monoclinic Mg8SnBi2 (space group No. 12) was studied in DFT-r2SCAN, where its elastic constant (C11) equals 77.6 GPa, its elastic constant (C12) equals 23.3 GPa, its elastic constant (C13) equals 35.8 GPa, its elastic constant (C22) equals 75.0 GPa, its elastic constant (C23) equals 27.7 GPa and its elastic constant (C33) equals 47.2 GPa.